Computed values

| Compound | Symmetry | Method | Result |
|---|---|---|---|
| Ba3 P6 Si4 | P2_1/m | r2SCAN meta-GGA | S_vib at 50 K 49 J/(mol K); S_vib at 100 K 131 J/(mol K); S_vib at 200 K 272 J/(mol K); S_vib at 298 K 378 J/(mol K); S_vib at 600 K 588 J/(mol K); S_vib at 1000 K 750 J/(mol K) |
| C4 Nb1 Si1 Ta2 | P3m1 | PBEsol+DMFT | γ 5.976 mJ/(mol K²) |
| C3F4 | Pbcn | r2SCAN+rVV10 | constant-volume heat capacity at 50 K 32.2 J/(mol K); constant-volume heat capacity at 100 K 56.7 J/(mol K); constant-volume heat capacity at 200 K 85.4 J/(mol K); constant-volume heat capacity at 298 K 105.7 J/(mol K); constant-volume heat capacity at 600 K 142.1 J/(mol K); constant-volume heat capacity at 1000 K 159.6 J/(mol K) |
| F6 Fe1 Na1 Sr1 | P2_12_12_1 | r2SCAN+U | constant-volume heat capacity at 50 K 44.1 J/(mol K); constant-volume heat capacity at 100 K 101.7 J/(mol K); constant-volume heat capacity at 200 K 168.3 J/(mol K); constant-volume heat capacity at 298 K 194.4 J/(mol K); constant-volume heat capacity at 600 K 216.0 J/(mol K); constant-volume heat capacity at 1000 K 221.4 J/(mol K) |
| Bi2AsP | R3m | r2SCAN+rVV10 | hull distance 94 meV per atom; cohesive energy (E_coh) 2.85 eV atom⁻¹; DOS at the Fermi level 0.10 per eV per atom; unrenormalised electronic heat capacity coefficient 0.96 mJ/(mol K²); crystallographic density Dx 7.69 g/cm3; ΔHf (incl. SOC) 0.139 eV atom⁻¹ |
| Ga6 Pd5 Y3 | Pmmn | r2SCAN meta-GGA | hull distance 8 meV per atom; cohesive energy (E_coh) 4.41 eV atom⁻¹; DOS at the Fermi level 0.46 per eV per atom; unrenormalised electronic heat capacity coefficient 15.3 mJ/(mol K²); crystallographic density Dx 8.05 g/cm3 |
| Ca3Ag3Zn8 | Immm | r2SCAN meta-GGA | hull distance 12 meV per atom; cohesive energy (E_coh) 2.16 eV atom⁻¹; DOS at the Fermi level 0.39 per eV per atom; unrenormalised electronic heat capacity coefficient 12.9 mJ/(mol K²); crystallographic density Dx 6.08 g/cm3 |
| K3 O9 U2 Zr1 | P3m1 | r2SCAN+U | S_vib at 50 K 27 J/(mol K); S_vib at 100 K 110 J/(mol K); S_vib at 200 K 268 J/(mol K); S_vib at 298 K 388 J/(mol K); S_vib at 600 K 628 J/(mol K); S_vib at 1000 K 814 J/(mol K) |